Computed values

r²SCAN run on Ba3Pd8Ag (R3m) finished: field gradient Vzz (Ag) = -2.95 ×10²¹ V/m², field gradient's asymmetry (Ag) = 0.00
r2SCAN+rVV10 run on Al1 N1 Y3 (Pm-3m), (111) biaxial strain, ε = -1.6% finished: volume = 21 Å³ per atom